Calculated properties

* HfScP₂ (space group R-3m, rhombohedral): DFT (LDA) unit cell volume (hexagonal axes) 207.2 Å³, number of formula units Z 3
* NiCoFe₂ (space group P4/mmm, tetragonal): DFT-PBE unit-cell volume (4 atoms) 45.88 Å³
* ZnLiNaS₂ (space group P3m1, trigonal): PET-OMAD-S+D3(BJ) (machine-learned potential) unit cell volume (Z = 1) 85.21 Å³
* Ho₃AsSeS (space group Imm2, orthorhombic): r²SCAN+rVV10 conventional cell volume 267.8 Å³, number of formula units Z 2
* SrCu2Te2 (space group I4/mmm): DFT-HSE06 unit cell volume (Z = 2) 247.4 Å³, volume per atom 24.74 Å³
* Pd₁₃Ir₃Sb₁₆ (space group P2/m, monoclinic): DFT-r2SCAN conventional cell volume 653.1 Å³, number of atoms in the cell 32, volume per atom 20.41 Å³
* ReMnSr₂O₆ (space group Fm-3m, cubic): SevenNet-l3i5 (machine-learned potential) volume of the unit cell (40 atoms) 534.8 Å³
* AuInSn2 (space group P-3m1): PET-OMat-S (machine-learned potential) unit cell volume (Z = 1) 114.0 Å³
* niobium triselenide (space group P2₁/m, monoclinic): rev-vdW-DF2 unit-cell volume 170.9 Å³, number of formula units Z 2, volume per atom 21.37 Å³
* Sn₂BAs (space group Cmcm, orthorhombic): DFT-PBEsol conventional cell volume (Z = 4) 316.4 Å³, volume per atom 19.78 Å³
* CdHg₄Te₅ (space group P3m1, trigonal): r²SCAN+rVV10 unit cell volume (20 atoms) 695.2 Å³, volume per atom 34.76 Å³
* AlY₂N₃ (space group I4/mmm, tetragonal): DFT-PBE cell volume V 157.5 Å³, number of formula units Z 2, volume per atom 13.12 Å³